Ag<sub>2</sub>Cu<sub>2</sub>O<sub>3</sub> (I4<sub>1</sub>/amd, no. 141) by r2SCAN+rVV10 -> unit cell volume 364.3 Å³, number of formula units Z 4
Na<sub>4</sub>BaSbP (R3m, no. 160) by r2SCAN -> unit cell volume (hexagonal axes) 598.5 Å³, number of formula units Z 3
CaTa<sub>2</sub>O<sub>6</sub> (Fm-3m, no. 225) by PBE+U -> unit-cell volume 498.6 Å³, number of formula units Z 4
ZrTiZn (P4/mmm, no. 123) by r2SCAN-L -> cell volume (6 atoms) 109.8 Å³